Formula; Symmetry; Method; Unit cell volume (Z = 3) [Å³]; Volume per atom [Å³]
hexagonal CrNbP; P-62m; MACE-MPA-0 (machine-learned potential); 119.5; 13.28